First-principles data

## MnSr2O2F2 [I4/mmm, No. 139]
r²SCAN results
remark: not the ground state
volume of the conventional unit cell (14 atoms): 202.5 Å³
volume per atom: 14.46 Å³

## niobium digermanide (NbGe2) [I4/mmm, No. 139]
HISS results
cell volume V (Z = 2): 95.21 Å³

## cadmium monosulfide (CdS) [P63mc, No. 186]
MACE-MPA-0+D3(BJ) (machine-learned potential) results
cell volume V (16 atoms): 405.2 Å³
volume per atom: 25.32 Å³

## CsLiI2 [Cmc21]
r2SCAN+rVV10 results
unit cell volume: 1262 Å³
number of formula units Z: 8